Calculated properties

We ran r2SCAN with HSE06 band edges on O_{P} in zincblende AlP (under the most favorable growth conditions for the defect) and found that its formation energy with Fermi level at valence band top (charge 0) is 2.80 eV and its formation energy with Fermi level at valence band top (charge -1) is 4.94 eV.
We ran r2SCAN+rVV10 with HSE06 band edges on V_{C} in triclinic C7H7NO6Sr (space group P-1) (2i site at (0.18, 0.68, 0.91), in equilibrium with the host's decomposition products) and found that its formation energy with Fermi level at valence band top (charge +1) is -0.40 eV and its formation energy with Fermi level at valence band top (charge 0) is 1.16 eV.
When Li_{Be} in tetragonal HgBeSe2 (space group I-42d) (under the most favorable growth conditions for the defect) is calculated with r2SCAN with HSE06 band edges (remark: further charges may be stable), the formation energy with Fermi level at valence band top (charge +3) is 1.94 eV, the formation energy with Fermi level at valence band top (charge +2) is 1.31 eV, the formation energy with Fermi level at valence band top (charge +1) is 0.95 eV and the formation energy with Fermi level at valence band top (charge -1) is 1.11 eV.
When N_{O} in trigonal Ba3MgTa2O9 (space group P-3m1) (lattice site 3e (0.5, 0, 0), growth environment where the defect forms most readily) is calculated with r2SCAN with HSE06 band edges, the formation energy with Fermi level at valence band top (charge +1) is 0.49 eV, the formation energy with Fermi level at valence band top (charge 0) is 1.87 eV and the formation energy with Fermi level at valence band top (charge -1) is 3.74 eV.
We ran r2SCAN with HSE06 band edges on B_{Si} in coesite (SiO2) (Wyckoff position 8f (0.22, 0.41, 0.46), at the chemical potential limit most favorable to the defect) (remark: further charges may be stable) and found that its formation energy with Fermi level at valence band top (charge 0) is 1.82 eV and its formation energy with Fermi level at valence band top (charge -1) is 4.48 eV.
We ran r2SCAN+rVV10 with HSE06 band edges on P_{Sn} in chalcopyrite CdSnP2 (under the most favorable growth conditions for the defect) (remark: further charges may be stable) and found that its formation energy with Fermi level at valence band top (charge +1) is 0.30 eV, its formation energy with Fermi level at valence band top (charge 0) is 1.50 eV and its formation energy with Fermi level at valence band top (charge -1) is 3.07 eV.
When V_{Ca} in orthorhombic CaY2S4 (space group Pnma) (under the most favorable growth conditions for the defect) is calculated with r2SCAN with HSE06 band edges (remark: further charges may be stable), the formation energy with Fermi level at valence band top (charge +2) is 1.27 eV, the formation energy with Fermi level at valence band top (charge +1) is 2.25 eV, the formation energy with Fermi level at valence band top (charge 0) is 2.48 eV, the formation energy with Fermi level at valence band top (charge -1) is 2.86 eV and the formation energy with Fermi level at valence band top (charge -2) is 3.65 eV.
When Sb_{Te} in rhombohedral Ba2SrTeO6 (space group R-3) (under the most favorable growth conditions for the defect) is calculated with r2SCAN with HSE06 band edges, the formation energy with Fermi level at valence band top (charge +1) is 0.01 eV, the formation energy with Fermi level at valence band top (charge 0) is 0.55 eV and the formation energy with Fermi level at valence band top (charge -1) is 1.79 eV.
When N_{O} in orthorhombic Ga2GeO5 (space group Cmcm) (4c position, (x, y, z) = (0, 0.26, 0.25), growth chemical potentials minimizing the defect's E_form) is calculated with r2SCAN with HSE06 band edges (remark: further charges may be stable), the formation energy with Fermi level at valence band top (charge +1) is 1.77 eV, the formation energy with Fermi level at valence band top (charge 0) is 3.15 eV and the formation energy with Fermi level at valence band top (charge -1) is 4.78 eV.
We ran r2SCAN+rVV10 with HSE06 band edges on V_{Si} in tetragonal Ag2CdSiSe4 (space group I-42m) (under the most favorable growth conditions for the defect) and found that its formation energy with Fermi level at valence band top (charge +2) is 1.49 eV, its formation energy with Fermi level at valence band top (charge +1) is 1.93 eV and its formation energy with Fermi level at valence band top (charge -3) is 5.55 eV.
When interstitial Li in ZrP2O7 (space group Pnnm) (in the growth that favours it most) is calculated with r2SCAN with HSE06 band edges (remark: further charges may be stable; The perfect crystal gains by a distortion that a defect or a carrier set off in another calculation, so it is probably unstable at 0 K, and these numbers are for the undistorted form), the formation energy with Fermi level at valence band top (charge +1) is -3.01 eV and the formation energy with Fermi level at valence band top (charge 0) is 1.62 eV.
When S_{Te} in monoclinic Cu2In2TeS3 (space group C2) (under the most favorable growth conditions for the defect) is calculated with r2SCAN with HSE06 band edges, the formation energy with Fermi level at valence band top (charge 0) is -0.08 eV.
We ran r2SCAN with HSE06 band edges on N_{O} in tetragonal Sr3O(CO4) (space group I4/mcm) (Wyckoff 16l, (x, y, z) = (0.12, 0.62, 0.33), allowed chemical potentials minimizing the defect's ΔHf) and found that its formation energy with Fermi level at valence band top (charge +1) is 1.30 eV, its formation energy with Fermi level at valence band top (charge 0) is 2.41 eV and its formation energy with Fermi level at valence band top (charge -1) is 4.72 eV.
When a substitutional vanadium impurity at the tin site in monoclinic Cu6Zn3Sn3Se4S8 (space group Cm) (2a site (0.67, 0, 0.84), most favorable growth conditions for the defect) is calculated with r2SCAN with HSE06 band edges, the formation energy with Fermi level at valence band top (charge +1) is 0.98 eV, the formation energy with Fermi level at valence band top (charge 0) is 1.12 eV and the formation energy with Fermi level at valence band top (charge -1) is 1.89 eV.
When V_{F} in monoclinic CaZr2F10 (space group C2/c) (lattice site 4e (0, 0.32, 0.25), growth environment where the defect forms most readily) is calculated with r2SCAN with HSE06 band edges, the formation energy with Fermi level at valence band top (charge +1) is -5.25 eV, the formation energy with Fermi level at valence band top (charge 0) is 1.51 eV and the formation energy with Fermi level at valence band top (charge -1) is 9.45 eV.
We ran r2SCAN with HSE06 band edges on V_{Ag} in orthorhombic Na3AgO2 (space group Ibam) (under the most favorable growth conditions for the defect) (remark: further charges may be stable) and found that its formation energy with Fermi level at valence band top (charge 0) is 0.97 eV and its formation energy with Fermi level at valence band top (charge -1) is 1.83 eV.
When Cl_{O} in ZnGeO3 ilmenite (under the most favorable growth conditions for the defect) is calculated with r2SCAN with HSE06 band edges, the formation energy with Fermi level at valence band top (charge 0) is 3.85 eV.
We ran r2SCAN+rVV10 with HSE06 band edges on F_{Te} in monoclinic Cu2Al2Te3Se (space group C2) (2a site (0, 0.74, 0), most favorable growth conditions for the defect) and found that its formation energy with Fermi level at valence band top (charge +1) is 1.67 eV, its formation energy with Fermi level at valence band top (charge 0) is 3.10 eV and its formation energy with Fermi level at valence band top (charge -1) is 3.99 eV.
We ran r2SCAN with HSE06 band edges on Si_{B} in orthorhombic CsTaB2O6 (space group Pmn21) (under the most favorable growth conditions for the defect) and found that its formation energy with Fermi level at valence band top (charge +1) is -0.94 eV, its formation energy with Fermi level at valence band top (charge 0) is 2.26 eV and its formation energy with Fermi level at valence band top (charge -1) is 5.61 eV.
When Mg on Ag's site in AgMg2AlSe4 (space group I-42m) (in the growth that favours it most) is calculated with r2SCAN+rVV10 with HSE06 band edges, the formation energy with Fermi level at valence band top (charge +1) is -1.09 eV, the formation energy with Fermi level at valence band top (charge 0) is 1.77 eV and the formation energy with Fermi level at valence band top (charge -1) is 5.25 eV.
We ran r2SCAN with HSE06 band edges on Fe_{Ga} in monoclinic ordered Ga0.25Al0.75N (space group Cm) (under the most favorable growth conditions for the defect) and found that its formation energy with Fermi level at valence band top (charge +3) is 0.28 eV, its formation energy with Fermi level at valence band top (charge +2) is 0.16 eV, its formation energy with Fermi level at valence band top (charge +1) is 0.47 eV, its formation energy with Fermi level at valence band top (charge 0) is 1.39 eV, its formation energy with Fermi level at valence band top (charge -1) is 5.03 eV and its formation energy with Fermi level at valence band top (charge -2) is 10.49 eV.
When H_{i} in triclinic Rb2Sb2Se3S (space group P1) (under the most favorable growth conditions for the defect) is calculated with r2SCAN+rVV10 with HSE06 band edges, the formation energy with Fermi level at valence band top (charge +1) is 0.10 eV and the formation energy with Fermi level at valence band top (charge -1) is 2.50 eV.
When Mg_{Ca} in triclinic CaMgP2O7 (space group P-1) (under the most favorable growth conditions for the defect) is calculated with r2SCAN with HSE06 band edges, the formation energy with Fermi level at valence band top (charge +1) is -0.75 eV and the formation energy with Fermi level at valence band top (charge 0) is 0.56 eV.
We ran r2SCAN with HSE06 band edges on Si_{Ga} in hexagonal Ga2S3 (6a site (0.02, 0.36, 0.66), most favorable growth conditions for the defect) and found that its formation energy with Fermi level at valence band top (charge +1) is -0.76 eV, its formation energy with Fermi level at valence band top (charge -1) is 4.01 eV, its formation energy with Fermi level at valence band top (charge -2) is 7.56 eV and its formation energy with Fermi level at valence band top (charge -3) is 10.30 eV.
When Zn_{Hg} in orthorhombic Hg2ZnS3 (space group Cmc21) (under the most favorable growth conditions for the defect) is calculated with r2SCAN with HSE06 band edges, the formation energy with Fermi level at valence band top (charge +2) is 0.81 eV and the formation energy with Fermi level at valence band top (charge 0) is 0.04 eV.
We ran r2SCAN with HSE06 band edges on Si vacancy in Cu2HgSiSe3S (space group Cm) (in the growth that favours it most) and found that its formation energy with Fermi level at valence band top (charge +2) is 2.15 eV and its formation energy with Fermi level at valence band top (charge -2) is 4.54 eV.
When S_{i} in rhombohedral CsTmS2 (space group R-3m) (under the most favorable growth conditions for the defect) is calculated with r2SCAN+rVV10 with HSE06 band edges (remark: further charges may be stable), the formation energy with Fermi level at valence band top (charge +2) is 0.67 eV, the formation energy with Fermi level at valence band top (charge +1) is 1.11 eV, the formation energy with Fermi level at valence band top (charge 0) is 1.54 eV and the formation energy with Fermi level at valence band top (charge -2) is 7.35 eV.
We ran r2SCAN with HSE06 band edges on V_{Y} in orthorhombic Y4N2S3 (space group Pnnm) (4g site at (0.28, 0.16, 0), under growth conditions most favorable to the defect) and found that its formation energy with Fermi level at valence band top (charge +1) is 2.87 eV, its formation energy with Fermi level at valence band top (charge 0) is 4.67 eV, its formation energy with Fermi level at valence band top (charge -1) is 5.69 eV, its formation energy with Fermi level at valence band top (charge -2) is 7.96 eV and its formation energy with Fermi level at valence band top (charge -3) is 9.16 eV.
When In_{i} in orthorhombic ScInTe3 (space group Cmc21) (under the most favorable growth conditions for the defect) is calculated with r2SCAN+rVV10 with HSE06 band edges (remark: further charges may be stable), the formation energy with Fermi level at valence band top (charge +2) is 0.55 eV and the formation energy with Fermi level at valence band top (charge +1) is 0.76 eV.
We ran r2SCAN with HSE06 band edges on N_{C} in 24R-SiC (3a site (0, 0, 0.11), most favorable growth conditions for the defect) and found that its formation energy with Fermi level at valence band top (charge +1) is -1.32 eV and its formation energy with Fermi level at valence band top (charge 0) is 1.22 eV.
We ran r2SCAN with HSE06 band edges on O_{i} in orthorhombic Mg2GeO4 (space group Imma) (under the most favorable growth conditions for the defect) and found that its formation energy with Fermi level at valence band top (charge +1) is 1.94 eV, its formation energy with Fermi level at valence band top (charge 0) is 3.20 eV, its formation energy with Fermi level at valence band top (charge -1) is 6.59 eV and its formation energy with Fermi level at valence band top (charge -2) is 9.77 eV.
When Mg_{Ga} in cubic ordered Ga0.75Al0.25P (space group P-43m) (under the most favorable growth conditions for the defect) is calculated with r2SCAN with HSE06 band edges, the formation energy with Fermi level at valence band top (charge 0) is 1.57 eV and the formation energy with Fermi level at valence band top (charge -1) is 1.65 eV.